Simulation summary

Q: What does DFT (r2SCAN) give for CrAu4 (I4/m) (at 300 K)?
A: The median MFP of heat-carrying phonons is 11 nm, the median vg (heat carriers) is 1.5 km s⁻¹ and the median τph (heat carriers) is 5.9 ps.

Q: What does DFT (r2SCAN) give for Na2Y2O(BO3)2 (P21/c) (at 300 K)?
A: The median MFP of heat-carrying phonons is 11 nm, the median vg (heat carriers) is 3.1 km s⁻¹ and the median τph (heat carriers) is 3.2 ps.

Task: estimate the DFT (r2SCAN) result for BaRuIrO6 (P312) (at 600 K).
Answer: median MFP of heat-carrying phonons 6.8 nm, median vg (heat carriers) 2.3 km s⁻¹ and median τph (heat carriers) 3.5 ps

Task: estimate the r²SCAN+U result for 9R-barium manganite (at 600 K).
Answer: median MFP of heat-carrying phonons 14 nm, median vg (heat carriers) 2.8 km s⁻¹ and median τph (heat carriers) 5.2 ps

Q: What does r²SCAN+U give for LaFeTeO6 (P-31c) (at 300 K)?
A: The median MFP of heat-carrying phonons is 22 nm, the median vg (heat carriers) is 2.7 km s⁻¹ and the median τph (heat carriers) is 8.0 ps.

Q: What does DFT (r2SCAN) give for Tm2OS2 (P21/c) (at 300 K)?
A: The median MFP of heat-carrying phonons is 44 nm, the median vg (heat carriers) is 2.2 km s⁻¹ and the median τph (heat carriers) is 17 ps.

Q: What does DFT (r2SCAN) give for Sr4GeN4 (P21/c) (at 300 K)?
A: The median MFP of heat-carrying phonons is 29 nm, the median vg (heat carriers) is 2.7 km s⁻¹ and the median τph (heat carriers) is 8.2 ps.

Q: What does DFT (r2SCAN) give for SrInAsO (P63mc) (at 600 K)?
A: The median MFP of heat-carrying phonons is 12 nm, the median vg (heat carriers) is 2.1 km s⁻¹ and the median τph (heat carriers) is 5.6 ps.

Task: estimate the DFT (r2SCAN) result for KCu(CO3)F (Pmc21) (at 300 K).
Answer: median MFP of heat-carrying phonons 6.6 nm, median vg (heat carriers) 2.3 km s⁻¹ and median τph (heat carriers) 2.7 ps

Task: estimate the DFT (r2SCAN) result for Zn3BeSe4 (P-43m) (at 300 K).
Answer: median MFP of heat-carrying phonons 130 nm, median vg (heat carriers) 2.2 km s⁻¹ and median τph (heat carriers) 48 ps

Task: estimate the r²SCAN+rVV10 result for chalcopyrite lithium gallium telluride (at 300 K).
Answer: median MFP of heat-carrying phonons 110 nm, median vg (heat carriers) 1.5 km s⁻¹ and median τph (heat carriers) 61 ps

Q: What does r²SCAN+rVV10 give for palladium selenite (P21/m) (at 600 K)?
A: The median MFP of heat-carrying phonons is 17 nm, the median vg (heat carriers) is 2.1 km s⁻¹ and the median τph (heat carriers) is 7.0 ps.

Task: estimate the DFT (r2SCAN) result for Ag6SiO4(SO4) (I41/amd) (at 300 K).
Answer: median MFP of heat-carrying phonons 11 nm, median vg (heat carriers) 1.8 km s⁻¹ and median τph (heat carriers) 5.3 ps

Task: estimate the r²SCAN+U result for YNi2SbO6 (R3) (at 600 K).
Answer: median MFP of heat-carrying phonons 31 nm, median vg (heat carriers) 3.3 km s⁻¹ and median τph (heat carriers) 7.4 ps

Q: What does DFT (r2SCAN) give for YBiMg2O6 (R3) (at 300 K)?
A: The median MFP of heat-carrying phonons is 59 nm, the median vg (heat carriers) is 3.2 km s⁻¹ and the median τph (heat carriers) is 17 ps.

Q: What does DFT (r2SCAN) give for magnesium germanium phosphide (P-4m2) (at 600 K)?
A: The median MFP of heat-carrying phonons is 44 nm, the median vg (heat carriers) is 3.2 km s⁻¹ and the median τph (heat carriers) is 13 ps.